According to DFT (r2SCAN), Sr2CoTaO6 [Fm-3m] has a magnetic moment of 0.00 μB per formula unit.